{"formula": "SnTe3", "sg": "P4/mmm", "xc": "r2SCAN+rVV10", "G [GPa]": 14, "modulus of elasticity [GPa]": 38}
{"formula": "Sr3In2P4", "sg": "Pnnm", "case": "In_P center, Wyckoff site 4g, x = 0.25, y = 0.83, z = 0, growth conditions minimizing the defect's E_form", "xc": "r2SCAN+rVV10 with HSE06 band edges", "formation energy E_f of the defect with charge -2 for a Fermi level at the top of the valence band [eV]": 4.15}
{"formula": "KTaI6", "sg": "F-43m", "xc": "r2SCAN+rVV10", "mean K Bader volume [Å³]": 25.6, "mean Ta Bader volume [Å³]": 14.2, "mean I Bader volume [Å³]": 49.0}
{"formula": "La5Ir3Al2", "sg": "I213", "xc": "r²SCAN", "La 5d partial density of states at the Fermi level per eV per La atom": 1.09, "La 4f partial density of states at the Fermi level per eV per La atom": 0.13, "Ir 5d partial density of states at the Fermi level per eV per Ir atom": 0.40, "Al 3p partial density of states at the Fermi level per eV per Al atom": 0.70}